Simulation summary

formula  symmetry  case  functional  remark  result
Ni6Zn5Al(001) surface  #10  NM calculation  r2SCAN meta-GGA  -  surface energy 1.62 J/m²
Li3NdBi2  P-3m1  (01-11) surface, ending in Li over Li and Bi and, on the other side, ending in Li over Bi  r2SCAN meta-GGA  -  mean surface energy 0.54 J/m²; mean tensile surface stress averaged over directions 0.4 N/m
ZrRh3B  #221  -  optB88-vdW  -  lowest optical phonon at the zone centre (negative if imaginary) 108.2 cm⁻¹
Zr2CrNiIr2Al2  #115  -  r2SCAN meta-GGA  -  mean Bader charge (Zr) 1.58 e; mean Bader charge (Cr) 0.24 e; mean Bader charge (Ni) -0.62 e; mean Bader charge (Ir) -2.87 e; mean Bader charge (Al) 1.48 e
Ba3Ge6O9N4  P3  at 600 K  r2SCAN meta-GGA  -  lattice thermal conductivity (a) 1.2 W/(m K); lattice thermal conductivity (b) 1.2 W/(m K); lattice thermal conductivity (c) 0.84 W/(m K)
RbNaMgBr4  #11  -  r2SCAN+rVV10  -  formation energy -1.77 eV per atom
neptunite (K0.5NaLi0.5FeTiSi4O12)  -  -  r2SCAN+U  -  other spins edge below the valence band top 1.29 eV; other spins edge above the conduction band bottom 0.02 eV
C12H10F3N3O  #2  -  r2SCAN+rVV10  -  hole mass (at 17° from a) 20 m_e; hole mass (at 11° from [111]) 36 m_e
ordered Cs0.6Rb0.4I  #12  -  r2SCAN+rVV10  -  electron density of states mass 0.35 m_e; effective density of conduction states at 300 K 5.1e+18 per cm³; distance to the next conduction band 0.76 eV; hole mass 2.9 m_e; hole density of states mass 5.3 m_e; effective density of valence states at 300 K 3e+20 per cm³
Zn3Al4Cr2O12  #12  -  r2SCAN+U  -  bulk over shear modulus 2.05; longitudinal sound speed 8.37 km/s; transverse sound speed 4.55 km/s; mean sound speed 5.08 km/s; Debye temperature 709 K; minimum lattice thermal conductivity 2.1 W/(m K)
KAgPtF6  #163  -  r2SCAN meta-GGA  -  electron effective mass 2.00 electron masses
Ta2SeS2  #11  -  r2SCAN meta-GGA  -  elastic constant (C44) 63.5 GPa; elastic constant (C55) 55.9 GPa; elastic constant (C66) 45.2 GPa; elastic constant (C15) 10.2 GPa; elastic constant (C25) 5.6 GPa; elastic constant (C35) 21.8 GPa
Sr4AgIn  #11  -  r2SCAN meta-GGA  -  states at the Fermi level per eV per atom of its element (Sr 4d) 0.65; states at the Fermi level per eV per atom of its element (Ag 4d) 0.020; states at the Fermi level per eV per atom of its element (In 5s) 0.030
cubic perovskite SrFeO3  Pm-3m  Ru substituting for Sr, 1 in 8  r2SCAN meta-GGA  doubtful: the result may have an error that comes from the set-up or the analysis  mean distance from the doped site to its 12 nearest neighbours 2.548 Å
SrCaMnGaO5  C2  -  r2SCAN+U and HSE06  signs depend on the cell's orientation  piezoelectric stress coefficient (e34) -0.04 C/m²; piezoelectric stress coefficient (e36) -0.09 C/m²
Ba3Y2WO9  #71  -  r2SCAN meta-GGA  -  field gradient Vzz (W) 5.08 ×10²¹ V/m²; field gradient's asymmetry (W) 0.70
Nb3IrN  #63  -  r2SCAN meta-GGA  -  mean Bader basin volume (Nb) 13.6 Å³; mean Bader basin volume (Ir) 22.7 Å³; mean Bader basin volume (N) 10.0 Å³
Mn10RhPd33I2  Amm2  -  r2SCAN meta-GGA  -  density 10.05 g/cm³; energy above competing phases 28 meV/atom; cohesive energy 4.14 eV/atom; states at Fermi level 0.79 per eV per atom
CaMg4S5  #12  -  HSE06 hybrid DFT  -  calculated band gap 4.18 eV
Ca3In2Sn  Cmmm  -  r2SCAN meta-GGA  -  width of hyperbolic range 0.08 eV; mean interband ε2 from 800 to 2500 nm 47
MgAg2SnTe4  #82  uniaxial strain ε = +2.4% along [100]  MACE-MPA-0 (machine-learned potential)  -  lowest optical phonon at the zone centre (negative if imaginary) 30.41 cm⁻¹
Cu3TeS4  #31  -  HSE06 hybrid DFT  -  calculated band gap 0.00 eV
BaBiO(BO3)  Pnma  (101) surface, ending in 2 O over O  r2SCAN meta-GGA  -  surface energy 0.31 J/m²
Ca5RhPd4  #123  -  r2SCAN meta-GGA  -  field gradient Vzz (Rh) 0.42 ×10²¹ V/m²; field gradient's asymmetry (Rh) 0.00
BaMgNiF7  #14  -  r2SCAN+U  -  effective density of valence states at 300 K 6.9e+20 per cm³; distance to the next valence band of its spin 0.00 eV; distance to the valence top of the other spin 0.35 eV
ZnMnTe2  #160  -  r2SCAN+rVV10  -  energy above hull 26 meV/atom; cohesive energy 3.06 eV/atom; density 5.29 g/cm³; formation energy with spin-orbit coupling -0.516 eV/atom
SrRhGaO6  #149  -  PET-OMat-S (machine-learned potential)  -  elastic constant C44 34.46 GPa; Poisson's ratio (Hill average) 0.325; longitudinal speed of sound in a polycrystal 5.161 km/s; transverse speed of sound in a polycrystal 2.628 km/s; elastic Debye temperature 363.4 K
ordered InSe0.75S0.25  #186  -  Boltzmann equation in r2SCAN+rVV10  -  share of the lattice thermal conductivity that is tunnelling between modes at 300 K by the Boltzmann equation in r2SCAN 0.57 %; ratio of the best direction's lattice thermal conductivity to the worst's at 300 K by the Boltzmann equation in r2SCAN 13.12; lattice thermal conductivity in its worst direction at 300 K by the Boltzmann equation in r2SCAN 0.85 W/(m K); mean width of the phonons, as a share of their frequency, at 300 K by the Boltzmann equation in r2SCAN 0.80 %; mean lattice thermal conductivity at 300 K by the Boltzmann equation in r2SCAN 7.68 W/(m K)
Sc6GeTe5  C2/m  -  r2SCAN meta-GGA  -  calculated band gap 0.00 eV
Mn5Cr(PO4)6  P1  -  r2SCAN+U  -  shear modulus 45.4 GPa; Young's modulus 122 GPa; Poisson ratio 0.35; density 3.47 g/cm³; hydrostatic bulk modulus 134 GPa; universal anisotropy index 2.1
Ni7RhPd2  #5  -  DFT (PBEsol)  -  magnetic moment 0.63 μB per atom
K2CoSe2  #72  at 300 kelvin  r2SCAN+rVV10  -  lattice thermal conductivity 1.3 W/(m K); isotopically pure lattice thermal conductivity 1.3 W/(m K); lattice thermal conductivity in 100 nm grains 1.0 W/(m K); lattice thermal diffusivity 0.94 mm²/s; isochoric heat capacity 1.42 MJ/(m³ K); heat capacity weighted anharmonic linewidth percent of frequency 2.8